Calculated properties

Q: What does r²SCAN give for rhombohedral yttrium oxide fluoride?
A: The volume of the unit cell (hexagonal axes) is 236.2 Å³ and the number of atoms in the cell is 18.

Q: What does r²SCAN+rVV10 give for triclinic CsNiP (P-1)?
A: The volume of the unit cell is 179.8 Å³ and the number of atoms in the cell is 6.

Q: What does MACE-MPA-0 (machine-learned potential) give for Ba4Mn3NiAs4N2 (P1)?
A: The conventional cell volume (14 atoms) is 303.6 Å³.

Task: estimate the r²SCAN result for rhombohedral Pb5Hf4ZrO15 (R3m).
Answer: conventional cell volume (hexagonal axes) 1084 Å³ and number of formula units Z 3

Task: estimate the r²SCAN+U result for rhombohedral CaMn4O8 (R-3m).
Answer: unit cell volume (hexagonal axes, Z = 3) 499.6 Å³ and volume per atom 12.81 Å³

Q: What does MACE-MPA-0 (machine-learned potential) give for orthorhombic RuIrCo2Zn12 (Fmm2)?
A: The volume of the conventional unit cell (Z = 4) is 866.8 Å³ and the volume per atom is 13.54 Å³.

Task: estimate the r²SCAN result for orthorhombic Pd3Ge (Immm).
Answer: volume of the conventional unit cell (Z = 2) 119.8 Å³

Task: estimate the PET-OMat-S (machine-learned potential) result for Ca3Hf2Se7 (I4/mmm).
Answer: unit-cell volume (24 atoms) 664.9 Å³

Task: estimate the LC-ωPBE result for Al5P4Sb (I-4m2).
Answer: conventional cell volume 429.4 Å³ and number of formula units Z 2

Q: What does PET-OMAD-S (machine-learned potential) give for hexagonal KGeSb (P63mc)?
A: The volume of the unit cell (Z = 2) is 187.6 Å³ and the volume per atom is 31.26 Å³.

Q: What does HSE06 give for tetragonal ordered Hf0.5Zr2.5AuN (I4/mmm)?
A: The cell volume is 346.8 Å³, the number of atoms in the cell is 20 and the volume per atom is 17.34 Å³.

Q: What does TM give for cubic MnPd2Pb (Fm-3m)?
A: The unit-cell volume (16 atoms) is 268.4 Å³.

Task: estimate the GFN1-xTB (tight binding) result for zinc-blende aluminium phosphide (F-43m).
Answer: unit cell volume (Z = 4) 172.0 Å³

Q: What does rVV10 give for rhombohedral Bi3AlSe6 (R3m)?
A: The unit-cell volume (hexagonal axes) is 838.7 Å³ and the number of formula units Z is 3.

Q: What does SevenNet-l3i5 (machine-learned potential) give for BaSrCa2Zr2Ti2O12 (R3m)?
A: The unit cell volume (hexagonal axes) is 818.9 Å³ and the number of atoms in the cell is 60.

Task: estimate the vdW-DF3-opt2 result for LiGaO2 (Pna21).
Answer: cell volume 174.1 Å³ and number of atoms in the cell 16

Q: What does PBEsol give for orthorhombic ScGaN2 (Pmn21)?
A: The volume of the conventional unit cell is 100.9 Å³ and the number of formula units Z is 2.

Q: What does WC give for CdZn3S3Se (P3m1)?
A: The unit cell volume is 172.9 Å³ and the number of atoms in the cell is 8.

Q: What does r²SCAN give for PdAu5In2 (Pmm2)?
A: The volume of the unit cell is 143.7 Å³ and the number of atoms in the cell is 8.

Q: What does r²SCAN give for monoclinic SbGa3NAs3 (Pm)?
A: The unit cell volume is 168.2 Å³ and the number of atoms in the cell is 8.

Q: What does revPBE+D3 give for cubic scandium(III) oxide?
A: The volume of the conventional unit cell is 948.8 Å³ and the number of formula units Z is 16.

Q: What does r²SCAN give for orthorhombic Mo5N4 (Pmmn)?
A: The volume of the unit cell (36 atoms) is 386.6 Å³.

Task: estimate the PBE result for hexagonal SrSnGe (P-6m2).
Answer: cell volume V (Z = 1) 91.01 Å³

Q: What does r²SCAN give for Ga4Al3 (C2/m)?
A: The unit cell volume (14 atoms) is 245.0 Å³.